DFT results

r²SCAN+U+rVV10 run on CoSb2S2O4F12 [P-1] finished: mean on site force constant (Co) = 191 N/m, mean on site force constant (Sb) = 806 N/m, mean on site force constant (S) = 715 N/m, mean on site force constant (O) = 369 N/m, mean on site force constant (F) = 161 N/m
r²SCAN+rVV10 run on tetragonal Cs1 Mg1 Sb1 [P4/nmm] finished: mean on site force constant (Cs) = 29 N/m, mean on site force constant (Mg) = 62 N/m, mean on site force constant (Sb) = 78 N/m
r2SCAN meta-GGA run on orthorhombic B2 Os2 Pr1 [Fddd] finished: mean on site force constant (Pr) = 112 N/m, mean on site force constant (Os) = 316 N/m, mean on site force constant (B) = 203 N/m
r2SCAN meta-GGA run on Ba2CaWO6 [C2/m] finished: mean on site force constant (Ba) = 86 N/m, mean on site force constant (Ca) = 178 N/m, mean on site force constant (W) = 586 N/m, mean on site force constant (O) = 183 N/m
r2SCAN meta-GGA run on Y6Zn23 [Fm-3m] finished: mean on site force constant (Y) = 106 N/m, mean on site force constant (Zn) = 80 N/m
r2SCAN meta-GGA run on rhombohedral Ho1 Na1 S2 [R3̄m] finished: mean on site force constant (Na) = 33 N/m, mean on site force constant (Ho) = 144 N/m, mean on site force constant (S) = 104 N/m
r2SCAN meta-GGA run on monoclinic Al2 Cr1 Ga1 S6 [C2/c] finished: mean on site force constant (Ga) = 104 N/m, mean on site force constant (Al) = 199 N/m, mean on site force constant (Cr) = 185 N/m, mean on site force constant (S) = 153 N/m
r2SCAN meta-GGA run on cerussite (lead carbonate) [Pnma] finished: mean on site force constant (Pb) = 77 N/m, mean on site force constant (C) = 847 N/m, mean on site force constant (O) = 355 N/m
r²SCAN+U run on YNi2SbO6 [R3] finished: mean on site force constant (Y) = 236 N/m, mean on site force constant (Ni) = 189 N/m, mean on site force constant (Sb) = 559 N/m, mean on site force constant (O) = 211 N/m
r2SCAN meta-GGA run on koechlinite (Bi₂MoO₆) finished: mean on site force constant (Bi) = 180 N/m, mean on site force constant (Mo) = 746 N/m, mean on site force constant (O) = 198 N/m
r2SCAN meta-GGA run on monoclinic Cu1 Mg1 Se3 Y1 [P2₁/m] finished: mean on site force constant (Y) = 104 N/m, mean on site force constant (Cu) = 70 N/m, mean on site force constant (Mg) = 62 N/m, mean on site force constant (Se) = 100 N/m
r2SCAN meta-GGA run on cubic Dy1 Na1 O8 Pd6 [Pm3̄] finished: mean on site force constant (Na) = 37 N/m, mean on site force constant (Dy) = 150 N/m, mean on site force constant (Pd) = 329 N/m, mean on site force constant (O) = 216 N/m
r²SCAN+rVV10 run on hexagonal Br1 Cl1 H1 Sc1 [P6₃mc] finished: mean on site force constant (Sc) = 167 N/m, mean on site force constant (H) = 76 N/m, mean on site force constant (Br) = 96 N/m, mean on site force constant (Cl) = 87 N/m
r2SCAN meta-GGA run on Mg2Ti3O8 [C2/m] finished: mean on site force constant (Mg) = 110 N/m, mean on site force constant (Ti) = 366 N/m, mean on site force constant (O) = 217 N/m
r2SCAN meta-GGA run on ScVCo2Sb2 [Pmn21] finished: mean on site force constant (Sc) = 160 N/m, mean on site force constant (V) = 165 N/m, mean on site force constant (Co) = 187 N/m, mean on site force constant (Sb) = 207 N/m
r2SCAN meta-GGA run on tetragonal Nb3 Si1 [I4̄] finished: mean on site force constant (Nb) = 172 N/m, mean on site force constant (Si) = 204 N/m
r2SCAN meta-GGA run on Li5Sn2 [R-3m] finished: mean on site force constant (Li) = 35 N/m, mean on site force constant (Sn) = 76 N/m
r²SCAN+rVV10 run on tetragonal Ag1 Cd2 Ga1 Te4 [I4̄2m] finished: mean on site force constant (Ag) = 49 N/m, mean on site force constant (Cd) = 78 N/m, mean on site force constant (Ga) = 123 N/m, mean on site force constant (Te) = 113 N/m
r²SCAN+rVV10 run on hexagonal Na1 P1 Sn1 [P6₃mc] finished: mean on site force constant (Na) = 26 N/m, mean on site force constant (Sn) = 129 N/m, mean on site force constant (P) = 130 N/m
r2SCAN meta-GGA run on hexagonal tungsten bronze-type aluminum fluoride finished: mean on site force constant (Al) = 398 N/m, mean on site force constant (F) = 184 N/m
r2SCAN meta-GGA run on hexagonal Li2O2 [P63/mmc] finished: mean on site force constant (Li) = 78 N/m, mean on site force constant (O) = 188 N/m
r2SCAN meta-GGA run on tetragonal Ga2 Mn1 [P4/mmm] finished: mean on site force constant (Mn) = 186 N/m, mean on site force constant (Ga) = 108 N/m
r²SCAN+rVV10 run on CdAs2 [Pna21] finished: mean on site force constant (Cd) = 88 N/m, mean on site force constant (As) = 159 N/m
r²SCAN+U run on triclinic Cr2 Mo1 O6 Si1 [P1] finished: mean on site force constant (Cr) = 289 N/m, mean on site force constant (Mo) = 342 N/m, mean on site force constant (Si) = 404 N/m, mean on site force constant (O) = 256 N/m